Rh3ErB (space group Pm-3m) by r2SCAN meta-GGA => states at the Fermi level 0.62 per eV per atom
Pt2SmSi2 (space group P4/nmm) by r2SCAN meta-GGA => states at the Fermi level 0.45 per eV per atom
InPtGe (space group P4/nmm) by r2SCAN meta-GGA => states at the Fermi level 0.33 per eV per atom
Al3Ir4Ti (space group I4/mmm) by r2SCAN meta-GGA => states at the Fermi level 0.30 per eV per atom
AuAg3 (space group Pmmn) by r2SCAN meta-GGA => states at the Fermi level 0.26 per eV per atom
PtSrP2 (space group Cmcm) by r2SCAN meta-GGA => states at the Fermi level 0.21 per eV per atom
Zn3V4Hf2C3 (space group C2/c) by r2SCAN meta-GGA => states at the Fermi level 0.43 per eV per atom
AlZnPtIr (space group P4mm) by r2SCAN meta-GGA => states at the Fermi level 0.19 per eV per atom